Computed values

Crystal, Symmetry, System, Theory, Remark, Seebeck coefficient at 600 K (doping 1e+18 per cm³) [μV/K], Seebeck coefficient at 600 K (doping 1e+19 per cm³) [μV/K], Seebeck coefficient at 600 K (doping 1e+20 per cm³) [μV/K]
AgInSeS, "I2₁2₁2₁, No. 24", n-type conduction, r²SCAN with spin–orbit coupling, "The undoped crystal's own electrons and holes change the coefficient by 10 μV/K or more up to 10¹⁸ per cm³ at 900 K, and the second set's often at heavier doping and lower temperature too. Those values hang on the gap, and on giving electrons and holes the same relaxation time. r2SCAN usually makes a gap too narrow. HSE06 gives these bands a gap of 1.23 eV", -306, -136, -46